{"formula": "Li3FeIn2O6", "sg": "C2/m, #12", "xc": "r2SCAN+U", "calculated bandgap energy [eV]": 2.66}
{"formula": "CaO2", "sg": "I4/mmm, #139", "case": "pressurized to 8 GPa", "xc": "DD-RSH-CAM", "calculated bandgap energy [eV]": 6.95}
{"formula": "Ag2NCl3", "sg": "C2/m, #12", "xc": "HSE06", "calculated bandgap energy [eV]": 0.44}
{"formula": "Pt6SnGe", "sg": "P4/mmm", "xc": "HSE06", "calculated bandgap energy [eV]": 0.00}
{"formula": "RuPd3Co2", "sg": "P3m1", "xc": "rSCAN", "calculated bandgap energy [eV]": 0.00}
{"formula": "C7H5NO5", "sg": "P-1, #2", "xc": "HSE06", "calculated bandgap energy [eV]": 3.47}
{"formula": "RbAgMoO4", "sg": "P21/m, #11", "xc": "HSE06", "calculated bandgap energy [eV]": 4.17}
{"formula": "Ge6SSe3Te2", "sg": "P3m1, #156", "xc": "LDA", "calculated bandgap energy [eV]": 0.39}
{"formula": "Ba2SrMgZn2Se6", "sg": "C2/m", "xc": "r2SCAN", "calculated bandgap energy [eV]": 2.40}
{"formula": "hexagonal La2O3", "sg": "P-3m1, #164", "xc": "HSE12s", "calculated bandgap energy [eV]": 5.46, "observed": "band gap 6.0 eV"}
{"formula": "Si2BP", "sg": "I-42d, #122", "xc": "HSE06", "calculated bandgap energy [eV]": 0.94}
{"formula": "SrCa(O2)2", "sg": "C2, #5", "xc": "HSE06", "calculated bandgap energy [eV]": 5.08}
{"formula": "CsCaYCl6", "sg": "P312, #149", "xc": "r2SCAN+rVV10", "calculated bandgap energy [eV]": 5.96}
{"formula": "LaRuF6", "sg": "Fm-3m, #225", "xc": "HSE06", "calculated bandgap energy [eV]": 2.68}
{"formula": "Ga2GeSb", "sg": "I-42d, #122", "xc": "r2SCAN", "calculated bandgap energy [eV]": 0.00}
{"formula": "Fe7SnAl4", "sg": "P-3m1, #164", "xc": "HSEsol", "calculated bandgap energy [eV]": 0.00}